DFT results

C$_{12}$H$_{8}$N$_{4}$O$_{2}$ (C2/m, monoclinic) | SevenNet-l3i5+D3(BJ) (machine-learned potential) | cell volume (52 atoms) 510.6 Å³ | volume per atom 9.818 Å³